Calculated properties

CaAgP (space group P$\bar{6}$2m, no. 189) was studied in r2SCAN, where its √⟨u²⟩ per Cartesian component for Ca at 298 K equals 0.088 Å, its √⟨u²⟩ per Cartesian component for Ag at 298 K equals 0.111 Å and its √⟨u²⟩ per Cartesian component for P at 298 K equals 0.084 Å.
Within r²SCAN+U, quadruple perovskite SmCu3Fe4O12 is found to have a √⟨u²⟩ per Cartesian component for Sm at 298 K of 0.070 Å, a √⟨u²⟩ per Cartesian component for Cu at 298 K of 0.060 Å, a √⟨u²⟩ per Cartesian component for Fe at 298 K of 0.061 Å and a √⟨u²⟩ per Cartesian component for O at 298 K of 0.072 Å.
PdGaTeO6 (space group C2/c) was studied in r2SCAN, where its √⟨u²⟩ per Cartesian component for Pd at 298 K equals 0.056 Å, its √⟨u²⟩ per Cartesian component for Ga at 298 K equals 0.067 Å, its √⟨u²⟩ per Cartesian component for Te at 298 K equals 0.055 Å and its √⟨u²⟩ per Cartesian component for O at 298 K equals 0.073 Å.
BaGd$_2$O$_4$ (space group Fd$\bar{3}$m, no. 227) was studied in r2SCAN, where its √⟨u²⟩ per Cartesian component for Ba at 298 K equals 0.088 Å, its √⟨u²⟩ per Cartesian component for Gd at 298 K equals 0.076 Å and its √⟨u²⟩ per Cartesian component for O at 298 K equals 0.091 Å.